DFT results

CaMnO2 (space group No. 59) | r²SCAN+U shifted to the HSE06 gap | zero-frequency electronic refractive index 1.94 | electronic contribution to the dielectric constant 3.78 | real refractive index (589 nm) 1.98 | static electronic birefringence 0.024 | birefringence Δn at 589 nm 0.029 | constringence 34
NaSr3TaO6 (space group No. 167) | r²SCAN shifted to the HSE06 gap | zero-frequency electronic refractive index 1.88 | electronic contribution to the dielectric constant 3.53 | real refractive index (589 nm) 1.91 | static electronic birefringence 0.008 | birefringence Δn at 589 nm 0.008 | constringence 37
CaBeZr2N4 (space group No. 63) | r²SCAN shifted to the HSE06 gap | zero-frequency electronic refractive index 2.72 | electronic contribution to the dielectric constant 7.39 | real refractive index (589 nm) 3.07 | static electronic birefringence 0.133 | birefringence Δn at 589 nm 0.476 | photon energy at which the direct absorption coefficient reaches 1 μm⁻¹ 2.16 eV
Tl2MnCrBr6 (space group I4/m) | r²SCAN+U+rVV10 shifted to the HSE06 gap | zero-frequency electronic refractive index 2.05 | electronic contribution to the dielectric constant 4.21 | real refractive index (589 nm) 2.12 | static electronic birefringence 0.022 | birefringence Δn at 589 nm 0.033 | constringence 22
K2FeNp3O12 (space group C2/m) | r²SCAN shifted to the HSE06 gap | zero-frequency electronic refractive index 2.06 | electronic contribution to the dielectric constant 4.23 | real refractive index (589 nm) 2.14 | static electronic birefringence 0.040 | birefringence Δn at 589 nm 0.032 | photon energy at which the direct absorption coefficient reaches 1 μm⁻¹ 2.74 eV
In2GaBr3 (space group No. 71) | r²SCAN+rVV10 shifted to the HSE06 gap | zero-frequency electronic refractive index 2.50 | electronic contribution to the dielectric constant 6.25 | real refractive index (589 nm) 2.80 | static electronic birefringence 0.022 | birefringence Δn at 589 nm 0.063 | photon energy at which the direct absorption coefficient reaches 1 μm⁻¹ 1.68 eV
Li5NI2 (space group No. 71) | r²SCAN shifted to the HSE06 gap | zero-frequency electronic refractive index 1.95 | electronic contribution to the dielectric constant 3.81 | real refractive index (589 nm) 2.03 | static electronic birefringence 0.026 | birefringence Δn at 589 nm 0.032 | constringence 17
SrCrP2O7 (space group No. 14) | r²SCAN+U shifted to the HSE06 gap | zero-frequency electronic refractive index 1.64 | electronic contribution to the dielectric constant 2.68 | real refractive index (589 nm) 1.65 | static electronic birefringence 0.008 | birefringence Δn at 589 nm 0.009 | constringence 75
KIBrF (space group No. 160) | r²SCAN+rVV10 shifted to the HSE06 gap | zero-frequency electronic refractive index 1.77 | electronic contribution to the dielectric constant 3.15 | real refractive index (589 nm) 1.83 | static electronic birefringence 0.533 | birefringence Δn at 589 nm 0.607 | photon energy at which the direct absorption coefficient reaches 1 μm⁻¹ 3.50 eV
K3AgMn2Cl8 (space group No. 164) | r²SCAN+U+rVV10 shifted to the HSE06 gap | zero-frequency electronic refractive index 1.67 | electronic contribution to the dielectric constant 2.79 | real refractive index (589 nm) 1.70 | static electronic birefringence 0.040 | birefringence Δn at 589 nm 0.042 | constringence 36
Cs2AgBi (space group No. 63) | r²SCAN+rVV10 shifted to the HSE06 gap | zero-frequency electronic refractive index 2.74 | electronic contribution to the dielectric constant 7.51 | real refractive index (589 nm) 4.04 | static electronic birefringence 0.452 | birefringence Δn at 589 nm 1.499 | photon energy at which the direct absorption coefficient reaches 1 μm⁻¹ 1.85 eV
Cs2Li2SiSe4 (space group No. 2) | r²SCAN+rVV10 shifted to the HSE06 gap | zero-frequency electronic refractive index 2.06 | electronic contribution to the dielectric constant 4.23 | real refractive index (589 nm) 2.14 | static electronic birefringence 0.034 | birefringence Δn at 589 nm 0.042 | constringence 17
Na2Th(PO4)2 (space group No. 15) | r²SCAN shifted to the HSE06 gap | zero-frequency electronic refractive index 1.68 | electronic contribution to the dielectric constant 2.83 | real refractive index (589 nm) 1.70 | static electronic birefringence 0.016 | birefringence Δn at 589 nm 0.017 | constringence 65
C10H11CoNO8 (space group No. 4) | r²SCAN+rVV10 shifted to the HSE06 gap | zero-frequency electronic refractive index 1.73 | electronic contribution to the dielectric constant 3.00 | real refractive index (589 nm) 1.77 | static electronic birefringence 0.150 | birefringence Δn at 589 nm 0.170 | constringence 28
Cs3GaP2 (space group No. 14) | r²SCAN+rVV10 shifted to the HSE06 gap | zero-frequency electronic refractive index 2.39 | electronic contribution to the dielectric constant 5.71 | real refractive index (589 nm) 2.80 | static electronic birefringence 0.375 | birefringence Δn at 589 nm 0.669 | photon energy at which the direct absorption coefficient reaches 1 μm⁻¹ 1.94 eV
Ba2GaSe4 (space group No. 14) | r²SCAN+rVV10 shifted to the HSE06 gap | zero-frequency electronic refractive index 2.35 | electronic contribution to the dielectric constant 5.51 | real refractive index (589 nm) 2.49 | static electronic birefringence 0.067 | birefringence Δn at 589 nm 0.165 | photon energy at which the direct absorption coefficient reaches 1 μm⁻¹ 1.96 eV
C9H7FO (space group No. 2) | r²SCAN+rVV10 shifted to the HSE06 gap | zero-frequency electronic refractive index 1.75 | electronic contribution to the dielectric constant 3.05 | real refractive index (589 nm) 1.79 | static electronic birefringence 0.381 | birefringence Δn at 589 nm 0.428 | constringence 24
Ag3RhF6 (space group No. 12) | r²SCAN shifted to the HSE06 gap | zero-frequency electronic refractive index 1.86 | electronic contribution to the dielectric constant 3.46 | real refractive index (589 nm) 1.91 | static electronic birefringence 0.041 | birefringence Δn at 589 nm 0.060 | photon energy at which the direct absorption coefficient reaches 1 μm⁻¹ 3.38 eV
Ba3SeO6 (space group R-3) | r²SCAN shifted to the HSE06 gap | zero-frequency electronic refractive index 1.93 | electronic contribution to the dielectric constant 3.72 | real refractive index (589 nm) 1.96 | static electronic birefringence 0.012 | birefringence Δn at 589 nm 0.013 | constringence 43
C4H4Mo2N2O6 (space group Pbca) | r²SCAN+rVV10 shifted to the HSE06 gap | zero-frequency electronic refractive index 2.13 | electronic contribution to the dielectric constant 4.55 | real refractive index (589 nm) 2.24 | static electronic birefringence 0.046 | birefringence Δn at 589 nm 0.105 | photon energy at which the direct absorption coefficient reaches 1 μm⁻¹ 3.02 eV
Cs3IrH6 (space group No. 225) | r²SCAN shifted to the HSE06 gap | zero-frequency electronic refractive index 1.88 | electronic contribution to the dielectric constant 3.55 | real refractive index (589 nm) 1.93 | constringence 26 | photon energy at which the direct absorption coefficient reaches 1 μm⁻¹ 4.63 eV | calculated E_onset − Eg 0.46 eV
Ba5Bi2O2 (space group C2/m) | r²SCAN shifted to the HSE06 gap with spin–orbit coupling | zero-frequency electronic refractive index 2.98 | electronic contribution to the dielectric constant 8.85 | real refractive index (589 nm) 3.38 | static electronic birefringence 0.230 | birefringence Δn at 589 nm 0.469 | photon energy at which the direct absorption coefficient reaches 1 μm⁻¹ 1.21 eV
Ca2AsP (space group No. 156) | r²SCAN+rVV10 shifted to the HSE06 gap | zero-frequency electronic refractive index 2.98 | electronic contribution to the dielectric constant 8.89 | real refractive index (589 nm) 3.90 | static electronic birefringence 1.240 | birefringence Δn at 589 nm 2.745 | photon energy at which the direct absorption coefficient reaches 1 μm⁻¹ 2.21 eV
C10H18O4 (space group No. 2) | r²SCAN+rVV10 shifted to the HSE06 gap | zero-frequency electronic refractive index 1.56 | electronic contribution to the dielectric constant 2.44 | real refractive index (589 nm) 1.57 | static electronic birefringence 0.103 | birefringence Δn at 589 nm 0.108 | constringence 72